{"formula": "ordered PbSe₀.₂₅Te₀.₇₅", "sg": "R-3m", "xc": "PET-MAD-S 1.6 (machine-learned potential)", "volume of the unit cell (hexagonal axes) [Å³]": 809.6, "number of atoms in the cell": 24}
{"formula": "Ba₈SnO₆ (barium tin oxide)", "sg": "Cmcm", "xc": "DFT (r2SCAN)", "volume of the unit cell [Å³]": 3080, "number of formula units Z": 8}
{"formula": "Cu-Sn compound Cu₆Sn", "sg": "R-3m", "xc": "MACE-MPA-0 (machine-learned potential)", "volume of the unit cell (hexagonal axes, 21 atoms) [Å³]": 283.1, "volume per atom [Å³]": 13.48}
{"formula": "La₁₀Zn₆O₂₁ (lanthanum zinc oxide)", "sg": "Pm", "xc": "r2SCAN+U", "volume of the unit cell (37 atoms) [Å³]": 548.3, "volume per atom [Å³]": 14.82}